Calculated properties

r2SCAN+rVV10 predicts that ZnIn2Te2Se2 (C2) (at 300 K) has a lattice thermal conductivity within one 100 nm grain (a) of 3.0 W/(m K), a lattice thermal conductivity within one 100 nm grain (b) of 2.1 W/(m K) and a lattice thermal conductivity within one 100 nm grain (c) of 2.5 W/(m K). r2SCAN predicts that CrVS3 (P21/m) (at 300 K) has a lattice thermal conductivity within one 100 nm grain (a) of 4.3 W/(m K), a lattice thermal conductivity within one 100 nm grain (b) of 11 W/(m K) and a lattice thermal conductivity within one 100 nm grain (c) of 3.9 W/(m K). r2SCAN+U gives chromium niobium oxide (CrNbO4) (C2/m) (300 K) a lattice thermal conductivity within one 100 nm grain (a) of 8.8 W/(m K), a lattice thermal conductivity within one 100 nm grain (b) of 16 W/(m K) and a lattice thermal conductivity within one 100 nm grain (c) of 8.9 W/(m K). r2SCAN gives ordered ZnGe0.5Si0.5P2 (I-4) (300 K) a lattice thermal conductivity within one 100 nm grain (a) of 7.7 W/(m K), a lattice thermal conductivity within one 100 nm grain (b) of 7.7 W/(m K) and a lattice thermal conductivity within one 100 nm grain (c) of 6.9 W/(m K). r2SCAN gives ramsdellite TiO2 (Pnma) (at 300 K) a lattice thermal conductivity within one 100 nm grain (a) of 3.2 W/(m K), a lattice thermal conductivity within one 100 nm grain (b) of 8.3 W/(m K) and a lattice thermal conductivity within one 100 nm grain (c) of 3.0 W/(m K). r2SCAN predicts that thallium silver zinc fluoride (TlAgZnF6) (P-31c) (300 K) has a lattice thermal conductivity within one 100 nm grain (a) of 0.96 W/(m K), a lattice thermal conductivity within one 100 nm grain (b) of 0.96 W/(m K) and a lattice thermal conductivity within one 100 nm grain (c) of 0.68 W/(m K). r2SCAN+rVV10 predicts that cesium barium uranium sulfide (Cs2Ba2US6) (C2/m) (600 K) has a lattice thermal conductivity within one 100 nm grain (a) of 0.64 W/(m K), a lattice thermal conductivity within one 100 nm grain (b) of 0.65 W/(m K) and a lattice thermal conductivity within one 100 nm grain (c) of 0.46 W/(m K). r2SCAN gives Pr4O4Se3 (Amm2) (600 K) a lattice thermal conductivity within one 100 nm grain (a) of 2.3 W/(m K), a lattice thermal conductivity within one 100 nm grain (b) of 3.0 W/(m K) and a lattice thermal conductivity within one 100 nm grain (c) of 1.1 W/(m K). r2SCAN+U+rVV10 gives TiOBr (Pmmn) (600 K) a lattice thermal conductivity within one 100 nm grain (a) of 4.0 W/(m K), a lattice thermal conductivity within one 100 nm grain (b) of 6.0 W/(m K) and a lattice thermal conductivity within one 100 nm grain (c) of 0.44 W/(m K). r2SCAN gives bismuth rhodium oxide (BiRh3O6) (Cmmm) (600 K) (remark: metallic, and in good metals electrons carry most of the heat; the lattice part leaves out scattering by electrons, so may be too high) a lattice thermal conductivity within one 100 nm grain (a) of 4.8 W/(m K), a lattice thermal conductivity within one 100 nm grain (b) of 4.9 W/(m K) and a lattice thermal conductivity within one 100 nm grain (c) of 6.0 W/(m K). r2SCAN gives Ba3SrSb2O9 (P-1) (300 K) a lattice thermal conductivity within one 100 nm grain (a) of 0.74 W/(m K), a lattice thermal conductivity within one 100 nm grain (b) of 0.76 W/(m K) and a lattice thermal conductivity within one 100 nm grain (c) of 0.78 W/(m K).